Computed values

Q: What does VASP (PBEsol) give for 4H-SiC, doped with 10^19.5 cm⁻³ Mg and 10^19.5 cm⁻³ N, grown at 2175 °C with anion share 1?
A: The acceptor ionization energy is 0.374 eV, the log₁₀ solid solubility (cm⁻³) is 18.33 and the supersaturation (μ − μ_sat) is 0.882 eV.

Task: estimate the HSE (33% exact exchange) with PBEsol spin-orbit shift result for 10^16.5 cm⁻³ Zn-doped CuI from growth at 350 °C and anion share 0.75.
Answer: acceptor ionization energy 0.150 eV

Task: estimate the VASP (PBEsol) result for a crystal of CuGaSe₂ grown at anion share 1, copper share 0.75 and a temperature of 650 °C, with potassium doping of 10^18.8 per cm³.
Answer: acceptor ionization energy 0.0408 eV, log₁₀ solid solubility (cm⁻³) 12.15 and supersaturation (μ − μ_sat) 1.22 eV

Q: What does HSE (33% exact exchange) with PBEsol spin-orbit shift give for ZnTe, doped with 10^19 cm⁻³ P, grown at 1000 °C with anion share 0.3?
A: The acceptor ionization energy is 0.0447 eV.

Q: What does our DFT code (r²SCAN) give for Ge, doped with 10^20.3 cm⁻³ Ga, grown at 900 °C?
A: The acceptor ionization energy is 0.00847 eV and the log₁₀ solid solubility (cm⁻³) is 20.94.

Q: What does HSE06 with charged-cell correction give for 10^19.9 cm⁻³ Nb-doped WS₂ from growth at 900 °C and anion share 0?
A: The acceptor ionization energy is 0.177 eV.

Task: estimate the HSE (33% exact exchange) with PBEsol spin-orbit shift result for GaAs, doped with 10^19.15 cm⁻³ Zn, grown at 850 °C with anion share 0.55.
Answer: acceptor ionization energy 0.0236 eV

Task: estimate the VASP (PBEsol with hybrid band edges) result for the 4H polytype of SiC containing 10^20 Ga dopant atoms/cm³ after growth at 2200 °C with anion share 1.
Answer: acceptor ionization energy 0.454 eV, log₁₀ solid solubility (cm⁻³) 19.47 and supersaturation (μ − μ_sat) 0.422 eV

Q: What does HSE (33% exact exchange) give for 10^20.22 cm⁻³ Na-doped SnS from growth at 700 °C and anion share 1?
A: The acceptor ionization energy is 0.00140 eV.

Task: estimate the HSE (33% exact exchange) with PBEsol spin-orbit shift result for sodium-doped ZnSe with a dopant concentration of 10^18.8 cm⁻³, annealed at 500 °C after growth at 1000 °C, an anion share of 1 and a hydrogen partial pressure of 10^−1 bar.
Answer: acceptor ionization energy 0.0820 eV

Q: What does VASP (PBEsol) give for 10^18 cm⁻³ Na-doped Cu₂O from growth at 1100 °C and anion share 0.92?
A: The acceptor ionization energy is 0.145 eV.

Q: What does HSE (25% exact exchange in Si, 33% in Ge) give for silicon containing 10^20 boron atoms per cm³ as grown in a 10^−4 bar hydrogen ambient at 1200 °C?
A: The acceptor ionization energy is 0.0283 eV.

Q: What does VASP (PBEsol with hybrid band edges) give for c-GaN with 30% c-AlN (cubic phase, Mg doping level 10^16/cm³, T_growth = 920 °C, anion share = 1)?
A: The acceptor ionization energy is 0.222 eV.

Task: estimate the DFT code (r²SCAN) result for silicon-doped BP with a dopant concentration of 10^18.54 cm⁻³, annealed at 700 °C after growth at 1100 °C, an anion share of 1 and a hydrogen partial pressure of 10^−1 bar.
Answer: acceptor ionization energy 0.0762 eV, log₁₀ solid solubility (cm⁻³) 16.40 and supersaturation (μ − μ_sat) 0.592 eV

Q: What does HSE06 with PBEsol spin-orbit shift give for Cu₂O:N,Ag ([N] = 10^15 cm⁻³, [Ag] = 10^20.7 cm⁻³) grown at 1100 °C with anion share 0.85?
A: The acceptor ionization energy is 0.535 eV.

Task: estimate the VASP (PBEsol) result for GaN, doped with 10^19 cm⁻³ Mg, grown at 1250 °C with anion share 0.9 and 10^−2 bar of hydrogen, annealed at 800 °C (remark: hydrogen from H2 or its compound with the anion, whichever gives it the lower chemical potential).
Answer: acceptor ionization energy 0.218 eV

Q: What does VASP (PBEsol) give for zinc-doped 4H-SiC with a doping concentration of 10^16.7 cm⁻³, grown at 1550 °C, an anion share of 1 and a hydrogen pressure of 10^−1 bar (remark: hydrogen from H2 or its compound with the anion, whichever gives it the lower chemical potential)?
A: The acceptor ionization energy is 0.367 eV and the supersaturation (μ − μ_sat) is 0.660 eV.

Task: estimate the HSE06 with PBEsol spin-orbit shift result for niobium-doped WSe₂ with a dopant concentration of 10^20.5 cm⁻³, annealed at 800 °C after growth at 1100 °C, an anion share of 0.5 and a hydrogen partial pressure of 10^0 bar.
Answer: acceptor ionization energy 0.139 eV

Q: What does HSE06 with charged-cell correction give for 4H-SiC, doped with 10^20.2 cm⁻³ Al, grown at 2000 °C with anion share 1 and 10^−1 bar of hydrogen, annealed at 1200 °C (remark: hydrogen from H2 or its compound with the anion, whichever gives it the lower chemical potential)?
A: The acceptor ionization energy is 0.213 eV.

Q: What does our DFT code (r²SCAN) give for 10^16.2 cm⁻³ Mg-doped GaAs from growth at 900 °C and anion share 0?
A: The acceptor ionization energy is 0.0208 eV and the supersaturation (μ − μ_sat) is -0.926 eV.

Q: What does HSE (25% exact exchange in Si, 33% in Ge) give for Si_(1−x)Ge_x (x = 25%) doped with 10^20.11 cm⁻³ Ga and grown at 400 °C?
A: The acceptor ionization energy is 0.0410 eV.